Within DFT-PBE, Ag is found to have a volume of the unit cell (4 atoms) of 71.77 Å³ and a volume per atom of 17.94 Å³.